DFT results

crystal	symmetry	system	functional	remark	result	experiment
Np2Ba3N6	I4/mmm, No. 139	-	r2SCAN meta-GGA	-	worst-axis ρ_0λ 680 ×10⁻¹⁶ Ω m²; charge-current spin polarization P_j 20 %	-
α-Mg2C3	-	-	MACE-MPA-0 (machine-learned potential)	-	volume 13 Å^3/atom	-
CaNiSiN	P4/nmm	-	r2SCAN meta-GGA	-	magnetic moment 0.0 μ_B/atom	-
Cu4TiSc	P4/mmm, No. 123	-	r2SCAN meta-GGA	metallic, and in good metals electrons carry most of the heat	ratio of bulk modulus to shear modulus 2.54; longitudinal wave velocity 5.40 km/s; transverse acoustic velocity 2.74 km/s; average elastic wave velocity v_m 3.07 km/s; Debye temperature 380 K; κ_L,min 1.0 W m-1 K-1	-
NbCu3Te3S	R3m, No. 160	-	r2SCAN+rVV10	-	mean Bader charge on copper atoms 0.22 e; mean Bader charge on niobium atoms 1.39 e; mean Bader charge on tellurium atoms -0.41 e; mean Bader charge on sulfur atoms -0.82 e	-
In2S3	R-3c	Mn on In's site	r2SCAN with HSE06 band edges	-	ε(0/+1) − E_v 0.86 eV; E_c − ε(0/+1) 0.53 eV; ε(-1/0) − E_v 1.07 eV; E_c − ε(-1/0) 0.32 eV	-
MoTaC2	P4/mmm, No. 123	-	r2SCAN meta-GGA	-	calculated density 11.62 g/cm^3; cohesive energy E_c 7.46 eV per atom; density of states at the Fermi level 0.444 per eV per atom	-
TiLa2N3H	Immm, No. 71	-	r2SCAN meta-GGA	-	E_hull 0.0 meV/atom; cohesive energy E_c 5.65 eV per atom; calculated density 6.37 g/cm^3	-
BaNaP3O9	P212121, No. 19	at a temperature of 600 K	r2SCAN meta-GGA	-	third-order anharmonic force in classically sampled thermal configurations as a percent of the harmonic force 19	-
Gd2S3-type Sc2O3	-	-	r2SCAN meta-GGA	-	electronic contribution to the dielectric constant 5.15; phonon contribution to the static permittivity 25.3; refractive index (RI) 2.27; birefringence Δn 0.084; electronic zero-frequency reflectivity R(0) 0.151; electronic part of the polarisability (α_el) 7.15 Å³ per formula unit	Sc2O3 (Ia-3): electronic permittivity = 3.96 (square of refractive index); Sc2O3 (cubic, Ia-3): refractive index = 1.9943 (at 589 nm)
ordered Hf0.8Ti0.2N	I4/m, No. 87	-	r2SCAN meta-GGA	-	plasma frequency 7.17 eV; RMS Fermi velocity 8.65 ×10⁵ m/s; ρ_0 × λ 8.73 ×10⁻¹⁶ Ω m²; lowest Drude plasma frequency 6.50 eV; largest intraband plasma frequency 8.35 eV; product of bulk resistivity and mean free path (ρ_0λ) along the optimal axis 6.54 ×10⁻¹⁶ Ω m²	-
HfTiO4	P4/nbm	-	r2SCAN meta-GGA	-	volume 10 Å^3/atom	-
Zn2Au2Sr	P4/nmm, No. 129	-	MACE-MPA-0 (machine-learned potential)	-	elastic tensor component C44 18.11 GPa; Voigt-Reuss-Hill Poisson ratio ν_VRH 0.397; longitudinal sound velocity v_l (polycrystalline) 2.817 km/s; polycrystalline shear wave velocity 1.163 km/s; Debye temperature (elastic) 139.7 K	-
CoB	Pnma	+4.5% shear strain between [100] and [010]	DFT-LDA	doubtful: the average over energy may be far from the value at the Fermi level itself, and can even change the other way	mean density of states in a window of roughly ±0.2 eV centred on E_F 0.200 states/eV per atom	-
SrZr0.5Hf0.5O3	I4/mcm, No. 140	random substitutional alloy	HSE06 hybrid DFT	The cell didn't keep the structure that is given, since the atoms of one kind of site moved 0.35 Å together, so its values are those of a distorted form	computed E_g 5.5 eV	-
In2CuAsSe2	I-4m2, No. 119	-	r2SCAN+rVV10	-	V_zz at the Se nucleus -14.6 ×10²¹ V/m²; asymmetry parameter of the electric field gradient at Se 0.75	-
AlNi9As2	P4/mmm, No. 123	-	r2SCAN meta-GGA	-	absorptive part of the interband relative permittivity at 0.5 eV 41; absorptive part of the interband relative permittivity at 0.75 eV 38; absorptive part of the interband relative permittivity at 1 eV 44; absorptive part of the interband relative permittivity at 1.25 eV 66; absorptive part of the interband relative permittivity at 1.5 eV 57; absorptive part of the interband relative permittivity at 2 eV 26	-
TaScO4	P21/c, No. 14	positive charge carriers (holes)	r2SCAN + SOC	-	(PF/τ)_max (300 K) 6.5 ×10¹⁰ W/(m K² s); (PF/τ)_max (600 K) 18 ×10¹⁰ W/(m K² s); (PF/τ)_max (900 K) 31 ×10¹⁰ W/(m K² s)	-
Sn3MnKO8	Cm, No. 8	-	r2SCAN+U shifted to the HSE06 gap	-	n(0) 1.93; electronic contribution to the dielectric constant 3.72; real part of the complex refractive index at 589 nm 1.93; optical anisotropy Δn in the long-wavelength limit 0.090; optical birefringence at 589 nm 0.074; lowest photon energy with direct absorption coefficient α_dir ≥ 1 μm⁻¹ 1.56 eV	-
a-ZrTaOx (Zr:Ta = 72:28)	-	-	r2SCAN+rVV10	a learned potential made the glass; this method failed its lab check; its conductivities tend to be low	thermal conductivity (Allen-Feldman, 100 K) 0.448 W m-1 K-1; thermal conductivity (Allen-Feldman, 150 K) 0.634 W m-1 K-1; thermal conductivity (Allen-Feldman, 200 K) 0.770 W m-1 K-1; thermal conductivity (Allen-Feldman, 250 K) 0.866 W m-1 K-1; thermal conductivity (Allen-Feldman, 400 K) 1.02 W m-1 K-1; thermal conductivity (Allen-Feldman, 500 K) 1.07 W m-1 K-1	-
Ga5As3Se3	Pmm2, No. 25	interstitial As (As(i)), Δμ at the growth limit of lowest defect ΔH_f	r2SCAN+rVV10 with HSE06 band edges	further charges may be stable	E_f(q = +2, E_F = E_VBM) 1.27 eV; E_f(q = +1, E_F = E_VBM) 1.57 eV; E_f(q = 0, E_F = E_VBM) 2.37 eV; E_f(q = -1, E_F = E_VBM) 3.27 eV	-
FeMn4Nb5	P4/mmm, No. 123	-	r2SCAN meta-GGA	-	shear modulus G 93.4 GPa; elastic modulus (E) 245 GPa; transverse contraction ratio 0.31; calculated density 8.61 g/cm^3; incompressibility K 219 GPa; elastic anisotropy index Aᵁ 0.48	-
DyTmO2(OH)2	Pm	-	r2SCAN shifted to the HSE06 gap	-	index of refraction at 589 nm for light polarized perpendicular to the ab-plane 1.82; refractive index along the b axis at 589 nm 1.87; RI at 589 nm (along a) 1.87	-
BiCu3Te4	C2/m, No. 12	-	DFT (PBEsol)	-	mean density of states in a window of roughly ±0.2 eV centred on E_F 0.403 states/eV per atom	-